{"compound": "Cu3InGa2O6", "space_group": "C2/m", "method": "WC", "ΔE_mix vs. R3̄m CuGaO₂ and R3̄m CuInO₂ [meV atom⁻¹]": 15.49}